{"formula": "LaYO2(O2)", "sg": "Cm", "xc": "r2SCAN", "∂Eg/∂p [meV/GPa]": 19.8, "computed dE_g/d ln V [eV]": -2.78, "computed volume deformation potential of the minimum direct band gap [eV]": -3.12, "incompressibility K [GPa]": 140}
{"formula": "La3Rh9P2", "sg": "#164", "xc": "r2SCAN", "main component Vzz of the EFG tensor at P [×10²¹ V/m²]": 0.22, "phosphorus electric field gradient (EFG) asymmetry parameter": 0.00}
{"formula": "AsSeS", "sg": "#12", "xc": "r²SCAN + SOC", "remark": "The undoped crystal's own electrons and holes change the coefficient by 10 μV/K or more up to 10¹⁹ per cm³ at 600 K and up to 10²⁰ at 900 K, and the second set's often at heavier doping and lower temperature too. Those values, of which some even have their sign reversed, hang on the gap, and on giving electrons and holes the same relaxation time. r2SCAN usually makes a gap too narrow. HSE06 gives these bands a gap of 0.69 eV", "undoped electrical conductivity over relaxation time along the third principal axis at 300 K [×10¹⁸ per Ω m s]": 0.0039, "undoped electrical conductivity over relaxation time along the third principal axis at 600 K [×10¹⁸ per Ω m s]": 0.30, "undoped electrical conductivity over relaxation time along the third principal axis at 900 K [×10¹⁸ per Ω m s]": 1.5}
{"formula": "ZrWS4", "sg": "#10", "xc": "r2SCAN", "remark": "doubtful: it includes the strain energy of another functional's geometry", "formation energy [eV per atom]": -1.1}